First-principles data

Q: What does r2SCAN meta-GGA give for Gd$_{2}$Si$_{2}$O$_{7}$ (#12)?
A: The upper limit of the phonon spectrum is 1122 cm^-1, the highest long-wavelength LO phonon frequency ω$_{LO}$ is 1122 cm^-1, the mean phonon frequency is 435 cm^-1, the Debye temperature from the mean phonon frequency is 835 K, the maximum phonon gap is 167 cm^-1 and the zero-point vibrational energy (ZPVE) is 80.9 meV/atom.

Q: What does r2SCAN+rVV10 give for amorphous Ge31Sb16Se53 (remark: a learned potential made the glass)?
A: The ρ is 4.92 g/cm³.

Q: What does r2SCAN+rVV10 give for Cs$_{2}$NiP$_{2}$S$_{6}$ (#14)?
A: The energy separation to the next valence band of the same spin is 0.03 eV.

Q: What does HSEsol give for NaZnAsO4 (I-4)?
A: The calculated E$_{g}$ is 4.89 eV.

Q: What does r2SCAN meta-GGA give for glaserite-type K$_{3}$ScV$_{2}$O$_{8}$?
A: The m$_{e}$* (DOS) is 2.6 m₀, the effective density of states in the conduction band at 300 K is 1.1e+20 cm⁻³, the energy of the next conduction band above the lowest one is 0.00 eV, the effective hole mass is 2.9 m₀, the density-of-states mass m$_{d}$* for holes is 8.6 m₀ and the effective density of states in the valence band at 300 K is 6.3e+20 cm⁻³.

Task: estimate the r2SCAN+rVV10 result for ordered Mg$_{0.5}$Hg$_{0.5}$Se (#122).
Answer: mass density 5.80 g/cm³, energy above the convex hull of competing phases 36 meV/atom and E$_{coh}$ per atom 2.82 eV per atom

Task: estimate the r2SCAN+rVV10 result for the cubic Co$_{2}$MnAl(110)/cubic LiAlSi(110) interface.
Answer: smallest cross-interface atomic separation 2.40 Å and dipole potential step across the interface 0.85 eV

Task: estimate the LAK result for alpha-P$_{4}$S$_{3}$.
Answer: ΔE$_{f}$ -0.17 eV per atom
When it is measured, the formation enthalpy is -37 kcal/mol (298 K).

Task: estimate the r2SCAN+rVV10 result for C7H19Cl2IrOP2 (Pc).
Answer: E_above_hull 44 meV/atom, E$_{coh}$ per atom 4.08 eV per atom, mass density 2.12 g/cm³ and ΔE$_{f}$ with SOC -0.375 eV per atom

Q: What does r2SCAN meta-GGA give for Gd$_{4}$Zr$_{3}$O$_{12}$ (#2)?
A: The bulk modulus B$_{0}$ is 166 GPa.

Q: What does r2SCAN meta-GGA give for La2ZnHfO6 (R-3)?
A: The E_above_hull is 50 meV/atom, the E$_{coh}$ per atom is 6.59 eV per atom, the mass density is 7.77 g/cm³ and the ΔE$_{f}$ with SOC is -3.314 eV per atom.

Task: estimate the r2SCAN meta-GGA result for glassy FeCoB (atomic ratio Fe:Co:B = 40:30:30) (remark: a learned potential made the glass).
Answer: harmonic c$_{V}$ at 100 K 0.223 J/(g K), harmonic c$_{V}$ at 150 K 0.330 J/(g K), harmonic c$_{V}$ at 200 K 0.400 J/(g K), harmonic c$_{V}$ at 250 K 0.446 J/(g K), harmonic c$_{V}$ at 300 K 0.478 J/(g K) and harmonic c$_{V}$ at 400 K 0.515 J/(g K)